MgGa2Se4 in I-42m by r2SCAN+rVV10 → hole effective mass in the ab plane 0.62 m_e, effective hole mass along the crystallographic c axis 1.6 m_e
C13H9BrN2O2 in P21 by r2SCAN+rVV10 → hole effective mass along the b axis 4.4 m_e, m_h* (∥ a) 7.9 m_e
CaGa2Br4 in C2/m by r2SCAN+rVV10 → hole effective mass at 15° from the a* axis 0.64 m_e, hole effective mass along the b axis 1.3 m_e, m* of holes at 15° from the c-axis 1.6 m_e
Cs2Na2P2S6 in C2/m by r2SCAN+rVV10 → hole effective mass along the b axis 0.92 m_e, m_h* (∥ a) 1.4 m_e, m_h* (⊥ ab plane) 21 m_e
La2MgPdO6 in P21/c by r²SCAN → hole effective mass along the b axis 2.7 m_e, hole effective mass at 4° from the a* axis 3.5 m_e, m* of holes at 4° from the c-axis 4.4 m_e
ZnSeO3·H2O in P21/c by r2SCAN+rVV10 → hole effective mass along the b axis 1.9 m_e, m_h* (⊥ bc plane) 2.2 m_e, effective hole mass along the crystallographic c axis 7.9 m_e
β-LiFePO4 by r2SCAN+U → m_h* (∥ a) 4.8 m_e, effective hole mass along the crystallographic c axis 10 m_e
MgZn2O3 in P-3m1 by r²SCAN → hole effective mass in the ab plane 1.6 m_e, effective hole mass along the crystallographic c axis 3.9 m_e
Li4Sc3AlSe8 in R-3m by r²SCAN → hole effective mass in the ab plane 0.40 m_e, effective hole mass along the crystallographic c axis 3.8 m_e
Ca2CuUS5 in Cmc21 by r²SCAN → effective hole mass along the crystallographic c axis 1.1 m_e, m_h* (∥ a) 1.3 m_e, hole effective mass along the b axis 19 m_e
NaFeI4 in I-4 by r2SCAN+U+rVV10 → hole effective mass in the ab plane 4.8 m_e, effective hole mass along the crystallographic c axis 4.5 m_e
Rb2U2HfSe6 in C2/m by r2SCAN+rVV10 → hole effective mass along the b axis 4.8 m_e, m_h* (∥ a) 8.5 m_e
Ca2PbCl6 in P-31m by r2SCAN+rVV10 → hole effective mass in the ab plane 0.84 m_e, effective hole mass along the crystallographic c axis 0.90 m_e
LaRhTiO6 in C2 by r²SCAN → hole mass 22° off [101] 4.7 m_e, hole effective mass along the b axis 6.6 m_e, hole mass 21° off [10−1] 10 m_e
Sr2ZnRhO6 in P21/c by r²SCAN → hole effective mass at 6° from the c* axis 2.4 m_e, hole effective mass along the b axis 3.5 m_e, valence-band hole effective mass at an angle of 6° to a 4.0 m_e
YSnO2N in P63cm by r²SCAN → hole effective mass in the ab plane 6.0 m_e, effective hole mass along the crystallographic c axis 1.7 m_e
C4H16Cl4N2O2Pd in P21/c by r2SCAN+rVV10 → effective hole mass along the crystallographic c axis 4.0 m_e, hole effective mass along the b axis 5.4 m_e
CmB3O6 in C2/c by r²SCAN → hole effective mass at 14° from the c* axis 2.2 m_e, valence-band hole effective mass at an angle of 14° to a 3.0 m_e, hole effective mass along the b axis 4.2 m_e
K2PmYS4 in P2/m by r2SCAN+rVV10 → hole effective mass along the b axis 0.65 m_e, m_h* (∥ a) 0.66 m_e, m_h* (⊥ ab plane) 3.5 m_e
FeCrO2Cl2 in Pmm2 by r2SCAN+U+rVV10 → hole effective mass along the b axis 0.50 m_e, m_h* (∥ a) 4.8 m_e
Sr2ZnSbAs in Cmc21 by r2SCAN+rVV10 → m_h* (∥ a) 0.17 m_e, effective hole mass along the crystallographic c axis 1.2 m_e, hole effective mass along the b axis 1.3 m_e
C7H2AgI3O2 in P21/c by r2SCAN+rVV10 → hole effective mass along the b axis 1.7 m_e, hole effective mass at 3° from the c* axis 27 m_e
Sr8Cr3N8 in C2/m by r²SCAN → hole effective mass along the b axis 1.9 m_e, valence-band hole effective mass at an angle of 4° to a 3.1 m_e, hole effective mass at 4° from the c* axis 4.0 m_e
LaHI2 in R3m by r2SCAN+rVV10 → hole effective mass in the ab plane 1.4 m_e, effective hole mass along the crystallographic c axis 2.1 m_e